DFT results

| compound | space group | case | functional | remark | result |
|---|---|---|---|---|---|
| NiIr2 | Immm | - | DFT-r2SCAN | - | number of electrons in occupied 3d states per Ni atom 8.8; centroid of the occupied Ni 3d PDOS (EF = 0) -2.05 eV; number of electrons in occupied 5d states per Ir atom 7.9; centroid of the occupied Ir 5d PDOS (EF = 0) -4.10 eV |
| Na3Ni2PtO6 | C2/m | - | r²SCAN+U | - | Pt–O nearest-neighbor distance 2.01 Å; Ni–O nearest-neighbor distance 2.07 Å; Na–O nearest-neighbor distance 2.33 Å |
| Cu2AgZn | Pm | - | DFT-r2SCAN | - | lowest zone-centre optic mode frequency (negative when imaginary) 91.90 cm^-1 |
| Co2Al2Te5 | P63/mmc | - | r²SCAN+rVV10 | the magnetic order is undecided | maximum on-site magnetic moment 1.38 μ_B; magnetization 0.12 T; unsigned degree of spin polarisation at EF 69 %; FM stabilisation energy against the most favourable competing order 1 meV per magnetic atom |
| LaSeS | P2_1/c | - | DFT-r2SCAN | - | distance to the convex hull 0.0 meV per atom; atomization energy per atom 5.24 eV/atom; ρ 5.62 g/cc |
| PbTeO3 | P41 | N on O's site, site 4a at 0.06 0.88 0.95, in the growth that favours it most | r²SCAN with HSE06 band edges | - | formation energy E_f of the defect with charge +3 for a Fermi level at the top of the valence band 0.12 eV; formation energy E_f of the defect with charge +2 for a Fermi level at the top of the valence band 0.81 eV; formation energy E_f of the defect with charge 0 for a Fermi level at the top of the valence band 3.78 eV; formation energy E_f of the defect with charge -1 for a Fermi level at the top of the valence band 5.12 eV |
| Sr2ZnBi2 | Cmc21 | - | r²SCAN+rVV10 | - | distance to the convex hull 20 meV per atom; atomization energy per atom 2.97 eV/atom; ρ 6.57 g/cc; SOC-corrected formation energy -0.823 eV/atom |
| LiBa35O36 | P3m1 | - | r²SCAN0 | - | formation energy from the elements -2.7 eV/atom |